DFT results

Crystal, Symmetry, Theory, Energy above the convex hull [meV per atom], Cohesion energy [eV/atom], Total density of states (TDOS) at EF [per eV per atom], Band-structure Sommerfeld coefficient γ_band [mJ/(mol K²)], Mass per unit volume [g/cm^3]
BaNi4As3, P4/mmm, r²SCAN, 53, 4.20, 0.61, 11.44, 7.10